Computed values

Compound; Symmetry; Theory; Remark; Result; experiment
AuO; I4₁/a; PBEsol; -; "lowest zone-center optical phonon frequency (negative if imaginary) 43.91 cm^-1; mean κ_lat (T = 300 K) 7.894 W/(m K); lattice thermal conductivity κ_⊥ (normal to c) at room temperature 7.454 W/(m K); c-axis lattice thermal conductivity at room temperature 8.775 W/(m K); average lattice thermal conductivity of the isotopically pure crystal at room temperature 7.904 W/(m K)"; -
BiOF; P6₃mc; r2SCAN+D3(BJ)-ATM; -; calculated E_g 3.31 eV; BiOF (P4/nmm): band gap = 3.6 eV (direct)
LiY4BiS8; R3m; r2SCAN shifted to the HSE06 gap with spin–orbit coupling; -; "refractive index perpendicular to the c axis at 589 nm 2.57; index of refraction along c at a wavelength of 589 nm 2.62"; -
CuAlS2; P-4m2; r²SCAN; signs depend on the cell's orientation; "bare electronic contribution to r13 -0.89 pm/V; bare electronic contribution to r51 -0.84 pm/V"; -
CsSeO2Cl; P21/m; r2SCAN shifted to the HSE06 gap; -; "index of refraction along c at a wavelength of 589 nm 1.66; real part of the refractive index for E ∥ b at 589 nm 1.79; RI (589 nm, ⊥ bc plane) 2.24"; -
Ni2Rh3Pt3; Pmmm; r²SCAN; -; average volume per atom 13.7 Å3/atom; -
Cs₂CdSnO₄; I4̄; r2SCAN with spin–orbit coupling; -; "valence-band spin splitting Δ_v 0.00 meV; conduction-band spin splitting 0.00 meV"; -
BaSrMgRh; R3m; r2SCAN+rVV10; -; "shear elastic modulus 5.0 GPa; E 13.9 GPa; Poisson ratio 0.38; mass per unit volume 4.03 g/cc; bulk modulus −V(∂P/∂V) 17.6 GPa; universal elastic anisotropy index 2.2"; -